With r2SCAN meta-GGA, we obtain for LaRhPb in P-62m a mean interband ε2 from 800 to 2500 nm of 25.